Computed values

Compound	Symmetry	Functional	Remark	Result
YAsOSe2	P4/nmm	r²SCAN+SOC	The undoped crystal's own electrons and holes change the coefficient by 10 μV/K or more up to 10¹⁸ per cm³ at 300 K, up to 10¹⁹ at 600 K and up to 10²⁰ at 900 K, and the second set's often at heavier doping and lower temperature too. Those values, of which some even have their sign reversed, hang on the gap, and on giving electrons and holes the same relaxation time. r2SCAN usually makes a gap too narrow	intrinsic conductivity normalised by the relaxation time τ at 600 K 7.2 ×10¹⁸ per Ω m s; intrinsic conductivity normalised by the relaxation time τ at 900 K 18 ×10¹⁸ per Ω m s
hexagonal gallium telluride	-	r²SCAN+SOC	The undoped crystal's own electrons and holes change the coefficient by 10 μV/K or more up to 10¹⁸ per cm³ at 600 K and up to 10¹⁹ at 900 K, and the second set's often at heavier doping and lower temperature too. Those values hang on the gap, and on giving electrons and holes the same relaxation time. r2SCAN usually makes a gap too narrow. HSE06 gives these bands a gap of 0.78 eV	intrinsic conductivity normalised by the relaxation time τ at 300 K 0.00029 ×10¹⁸ per Ω m s; intrinsic conductivity normalised by the relaxation time τ at 600 K 0.059 ×10¹⁸ per Ω m s; intrinsic conductivity normalised by the relaxation time τ at 900 K 0.45 ×10¹⁸ per Ω m s
strontium copper zinc phosphide Sr$_2$CuZn$_2$P$_3$	P6$_3$/mmc, No. 194	HSE06+SOC	-	intrinsic conductivity normalised by the relaxation time τ at 600 K 0.0033 ×10¹⁸ per Ω m s; intrinsic conductivity normalised by the relaxation time τ at 900 K 0.087 ×10¹⁸ per Ω m s
ordered Bi$_2$Te$_{2.5}$S$_{0.5}$	Cm, No. 8	HSE06+SOC	-	electrical conductivity per relaxation time σ/τ of the undoped material in its most conductive direction at 300 K 0.92 ×10¹⁸ per Ω m s; electrical conductivity per relaxation time σ/τ of the undoped material in its most conductive direction at 600 K 4.1 ×10¹⁸ per Ω m s; electrical conductivity per relaxation time σ/τ of the undoped material in its most conductive direction at 900 K 8.3 ×10¹⁸ per Ω m s; undoped σ/τ along the second-best conducting axis at 300 K 0.74 ×10¹⁸ per Ω m s; undoped σ/τ along the second-best conducting axis at 600 K 3.5 ×10¹⁸ per Ω m s; undoped σ/τ along the second-best conducting axis at 900 K 7.2 ×10¹⁸ per Ω m s
LiLa4CuO8	Cmmm	r²SCAN+SOC	The undoped crystal's own electrons and holes change the coefficient by 10 μV/K or more up to 10¹⁹ per cm³ at 900 K, and the second set's often at heavier doping and lower temperature too. Those values hang on the gap, and on giving electrons and holes the same relaxation time. r2SCAN usually makes a gap too narrow. HSE06 gives these bands a gap of 2.64 eV	intrinsic conductivity normalised by the relaxation time τ at 600 K 0.00023 ×10¹⁸ per Ω m s; intrinsic conductivity normalised by the relaxation time τ at 900 K 0.013 ×10¹⁸ per Ω m s
cubic antiperovskite Rb$_3$OBr	-	r²SCAN+SOC	The undoped crystal's own electrons and holes change the coefficient by 10 μV/K or more up to 10¹⁸ per cm³ at 600 K and up to 10¹⁹ at 900 K, and the second set's often at heavier doping and lower temperature too. Those values, of which some even have their sign reversed, hang on the gap, and on giving electrons and holes the same relaxation time. r2SCAN usually makes a gap too narrow. HSE06 gives these bands a gap of 1.61 eV	intrinsic conductivity normalised by the relaxation time τ at 600 K 0.0035 ×10¹⁸ per Ω m s; intrinsic conductivity normalised by the relaxation time τ at 900 K 0.093 ×10¹⁸ per Ω m s
calcium copper zinc phosphide Ca$_4$Cu$_3$Zn$_2$P$_5$	P6$_3$/mmc, No. 194	HSE06+SOC	-	undoped conductivity σ along lattice vector a divided by scattering time τ at 300 K 6.2e-05 ×10¹⁸ per Ω m s; undoped conductivity σ along lattice vector a divided by scattering time τ at 600 K 0.049 ×10¹⁸ per Ω m s; undoped conductivity σ along lattice vector a divided by scattering time τ at 900 K 0.57 ×10¹⁸ per Ω m s
calcium lanthanum silver selenide Ca$_2$LaAgSe$_4$	P2/m, No. 10	r²SCAN+SOC	The undoped crystal's own electrons and holes change the coefficient by 10 μV/K or more up to 10¹⁸ per cm³ at 900 K, and the second set's often at heavier doping and lower temperature too. Those values hang on the gap, and on giving electrons and holes the same relaxation time. r2SCAN usually makes a gap too narrow. HSE06 gives these bands a gap of 1.75 eV	electrical conductivity per relaxation time σ/τ of the undoped material in its most conductive direction at 900 K 0.0069 ×10¹⁸ per Ω m s; undoped σ/τ along the second-best conducting axis at 900 K 0.0064 ×10¹⁸ per Ω m s; undoped σ/τ along the least conducting axis at 900 K 0.00034 ×10¹⁸ per Ω m s